{"compound": "Sr3MgGe2", "space_group": "Pn-3m", "method": "LDA", "remark": "doubtful: it includes the strain energy of another functional's geometry", "formation energy [eV/atom]": -0.4}
{"compound": "strontium uranium magnesium oxide (Sr₂UMgO₆)", "space_group": "Fm3̄m", "method": "HSE", "formation energy [eV/atom]": -3.1}
{"compound": "cesium strontium plutonium oxide (Cs₂SrPu₂O₇)", "space_group": "Aem2", "method": "r²SCAN+U", "formation energy [eV/atom]": -2.8}
{"compound": "CaCu₂Sn₂ intermetallic", "space_group": "P4/nmm", "method": "GGA-PBEsol", "formation energy [eV/atom]": -0.3}
{"compound": "Hf₂AgIn₃ intermetallic", "space_group": "P4/mmm", "method": "r²SCAN", "formation energy [eV/atom]": -0.2}
{"compound": "PbSbO2I", "space_group": "I4mm", "method": "revTPSS", "formation energy [eV/atom]": -1.2}
{"compound": "Cu₃Mn(PO₄)₄", "space_group": "Pm", "method": "r²SCAN+U", "formation energy [eV/atom]": -1.8}
{"compound": "CdIn2GeBi4", "space_group": "I-42m", "method": "TM", "remark": "doubtful: it includes the strain energy of another functional's geometry", "formation energy [eV/atom]": 0.2}
{"compound": "iron(III) oxychloride (FeOCl)", "space_group": "Pmmn", "method": "BEEF-vdW", "formation energy [eV/atom]": -1.1, "measured": "formation enthalpy = -408.4 kJ/mol (rhombic, 298 K)"}
{"compound": "RaBaSe2", "space_group": "R-3m", "method": "PET-MAD-S 1.6 (machine-learned potential)", "formation energy [eV/atom]": -2.3}
{"compound": "Mg₅BeSSe₅", "space_group": "R3", "method": "GGA-PBEsol", "formation energy [eV/atom]": -1.2}
{"compound": "Co₂CuAl₃ intermetallic", "space_group": "P3m1", "method": "SevenNet-0 (machine-learned potential)", "formation energy [eV/atom]": 0.0}
{"compound": "francium vanadium nitride (FrVN₂)", "space_group": "Fd3̄m", "method": "r²SCAN", "formation energy [eV/atom]": -0.9}
{"compound": "tetragonal Nb₄N₃", "method": "GGA-PBEsol", "formation energy [eV/atom]": -1.2}
{"compound": "Ru₂SO₆", "space_group": "P1̄", "method": "r²SCAN+rVV10", "formation energy [eV/atom]": -1.2}
{"compound": "lead gallium aluminum sulfide (Pb₂GaAlS₅)", "space_group": "Cmc2₁", "method": "r²SCAN", "formation energy [eV/atom]": -0.9}